First-principles data

Sc2Pt4GaAl (P4/mmm) by r²SCAN => formation energy -1.1 eV per atom
YPd2ZnGa2 (P-3m1) by PET-OMat-S (machine-learned potential) => formation energy -0.7 eV per atom
Sb2OSe2 (Cmc2_1) by r²SCAN => formation energy -0.5 eV per atom
K5HCl4 (Immm) by r2SCAN+rVV10 => formation energy -1.9 eV per atom
ordered Sn0.1Ge0.3Si0.6 (I-4m2) by LAK (remark: doubtful: it includes the strain energy of another functional's geometry) => formation energy 0.1 eV per atom
ErPS4 (I41/amd) by GGA-PBEsol => formation energy -0.9 eV per atom
V2Pd9Sn (P4/mmm) by r²SCAN => formation energy -0.3 eV per atom
SmAg2Ge2 (I4/mmm) by r²SCAN => formation energy -0.4 eV per atom
Sc6Sn2Si (P-62m) by HSE (remark: doubtful: it includes the strain energy of another functional's geometry) => formation energy -0.7 eV per atom